First-principles data

[PET-MAD-S 1.6 (machine-learned potential)] Ag7AuSn2Sb2 in No. 42: atomic volume = 20.9 Å³ per atom
[DFT (r2SCAN)] Hf2TaNbC4 in No. 74: atomic volume = 11.8 Å³ per atom
[DFT (r2SCAN)] Tb2O2Se in P-3m1: atomic volume = 17.5 Å³ per atom
[MACE-MPA-0 (machine-learned potential)] Sr2WO4 in I4/mmm: atomic volume = 14.8 Å³ per atom
[DFT (r2SCAN)] ordered Cd0.25Hg0.75S in No. 7: atomic volume = 26.0 Å³ per atom
[DFT (r2SCAN)] ZrBe13 in No. 226: atomic volume = 8.9 Å³ per atom
[r²SCAN+U+rVV10] LaFeSnO5 in No. 12: atomic volume = 13.1 Å³ per atom
[DFT (r2SCAN)] YTi in No. 57: atomic volume = 25.7 Å³ per atom
[PET-OMat-S (machine-learned potential)] Fe3AlNi2 in No. 156: atomic volume = 11.1 Å³ per atom
[DFT (r2SCAN)] Ag6(TeO6)(O2) in No. 148: atomic volume = 13.9 Å³ per atom
[EAM (force field)] Ti2Pt in No. 139: atomic volume = 16.9 Å³ per atom
[r²SCAN+U] K2VW3O12 in No. 12: atomic volume = 14.7 Å³ per atom